RhAgCuAl5 [P3m1] / r²SCAN / near-Fermi-level density of states (DOS, window half-width ≈ 0.2 eV): 0.303 states/eV per atom
Al₂Se₂S [Imm2] / r²SCAN / average volume per atom: 24 Å³ per atom
HfMoN2 [Pnma] / r²SCAN / elastic stiffness constant C44: 188 GPa / elastic stiffness constant C55: 150 GPa / elastic stiffness constant C66: 176 GPa
InAlTe2 [R3m], (11-20) surface, 6.1 Å film / BEEF-vdW (remark: doubtful: it includes the strain energy of another functional's geometry) / surface energy per unit area: 0.2 J/m²
Ag₂AlSbS₄ [P1] / r²SCAN / elastic stiffness constant C45: -2.9 GPa / elastic stiffness constant C46: 0.7 GPa / elastic stiffness constant C56: -0.8 GPa
TiRh2Al3, (110) film, about 8 Å thick (on the ordered crystal's own axes) / vdW-DF3-opt1 / vacuum work function: 4.7 eV
TlSiTe3 [C2/m] / DFT-LDA (remark: without LO-TO splitting) / highest phonon wavenumber at q = 0 (without LO–TO splitting): 456 cm⁻¹
Sr₅In₂P₆ (strontium indium phosphide) [Pbam] / r²SCAN+rVV10 / elastic stiffness constant C11: 113 GPa / elastic stiffness constant C12: 20.9 GPa / elastic stiffness constant C13: 25.3 GPa / elastic stiffness constant C22: 98.4 GPa / elastic stiffness constant C23: 33.2 GPa / elastic stiffness constant C33: 110 GPa
RbMgCuSe₂ (rubidium magnesium copper selenide) [Cmme] / MACE-MPA-0 (machine-learned potential) / lowest zone-centre optic mode frequency (negative when imaginary): -45.01 cm⁻¹
LiBa₂Fe₂N₃ (lithium barium iron nitride) [C2/c] / r²SCAN / elastic stiffness constant C46: -12.1 GPa
Sc₃Al₅O₁₂ (scandium aluminum oxide) [Ia3̄d] / r²SCANh / high-frequency relative permittivity: 3.55 / frequency of the softest optical mode at the Brillouin-zone center: 136 cm⁻¹ / highest Γ-point phonon frequency including LO–TO splitting: 937 cm⁻¹
RbTl3Pa2Se6 [C2/m] / r²SCAN+rVV10 / n(Rb 4p) per atom summed over filled states: 6.0 / occupied Rb 4p band center relative to the valence band maximum: -11.21 eV / n(Tl 6s) per atom summed over filled states: 1.9 / occupied Tl 6s band center relative to the valence band maximum: -5.43 eV / n(Tl 6p) per atom summed over filled states: 0.9 / n(Pa 6d) per atom summed over filled states: 2.4
GeSbAs2 [Cm] / PBEsol+SOC (remark: doubtful: it includes the strain energy of another functional's geometry) / formation energy from the elements: 0.0 eV atom⁻¹
C4H4Mn3O10P2 [P-1] / r²SCAN+U+rVV10 / E_hull: 130 meV per atom / calculated density: 2.97 g/cm^3
chantalite (CaAl₂SiO₄(OH)₄) / r²SCAN / Bader partial charge averaged over Ca sites: 1.64 e / Bader partial charge averaged over Al sites: 2.60 e / Bader partial charge averaged over H sites: 0.58 e / Bader partial charge averaged over Si sites: 3.31 e / Bader partial charge averaged over O sites: -1.56 e
Sr-La-Zn compound SrLaZn₁₀ [Pmmm] / r²SCAN, from the optical spectrum / plasma frequency of the conduction electrons: 4.71 eV